When MgHf2O5 (Cmcm, no. 63) is calculated with r2SCAN meta-GGA, the Fröhlich-model mass m* of valence-band holes is 2.0 m₀ and the electron Fröhlich mass is 0.53 m₀.
We ran r2SCAN meta-GGA on wurtzite AlN and found that its Fröhlich-model mass m* of valence-band holes is 1.5 m₀ and its electron Fröhlich mass is 0.31 m₀.